1. laitakarite (Bi4Se3) [R-3m], +3% biaxial strain in the (0001) plane, other dimensions held: r²SCAN+D3(BJ) (remark: without LO-TO splitting) maximum zone-center phonon frequency (no LO-TO splitting) 156 cm^-1
2. Sc5HfTi2N8 [#10]: r²SCAN minimum plasma energy over polarizations 3.13 eV, ratio of the second-largest to the largest principal plasma energy 0.99, solar absorptance of a flat surface 50 %, T_vis (daylight, 200 nm thick film) 15 %, Q_LSP (−ε′/ε″) at 555 nm 0.00, reflectivity at 555 nm 6 %
3. AsS3 (0001) surface [#150]: r²SCAN+rVV10 E_vac − E_VBM 5.75 eV
4. a-SiO2 covered by HfPd: r²SCAN with HSE06 band edges (remark: a learned potential made the glass; doubtful) EF − Ev at the interface 5.24 eV
5. Rb3TlBi2Se6 [C2/m]: r²SCAN+rVV10 Vzz(Tl) 3.11 ×10²¹ V/m², asymmetry parameter of the electric field gradient at Tl 0.30, Vzz(Bi) 1.14 ×10²¹ V/m², asymmetry parameter of the electric field gradient at Bi 0.10, modulus of the bismuth nuclear quadrupole coupling e²Qq/h 11.7 MHz, max. NQR freq. (Bi) 1.94 MHz
6. LiZn2GaSe4 [#121]: AFQMC on cohesion (against r²SCAN) ΔE_coh (AFQMC − DFT) 0.05 eV/atom
7. Ca3FeRhO6 [R-3c]: r²SCAN+U distance to the convex hull 10 meV per atom, mass per unit volume 4.79 g/cc
8. CdV2(P2O7)2 [#2]: r²SCAN+U net magnetic moment μ 0.19 μB/atom
9. Ni5Al [#59]: r²SCAN volume per atom 10.8 Å³ per atom
10. PrAlO3 [R-3c]: r²SCAN avg. Bader charge (Pr) 2.21 e, avg. Bader charge (Al) 2.59 e, avg. Bader charge (O) -1.60 e
11. K2Tb2US6 [#12]: r²SCAN+rVV10 (remark: 4f levels left out) distance to the convex hull 21 meV per atom, mass per unit volume 4.44 g/cc, net magnetic moment excluding 4f moments 0.00 μB per formula unit, formation energy E_f calculated with spin–orbit coupling (SOC) -2.059 eV/atom
12. ZnGeAsP [#9], C-for-P substitution: HSE06 (0/-) acceptor level above the valence band 0.03 eV, (0/-) acceptor level below the conduction band 1.58 eV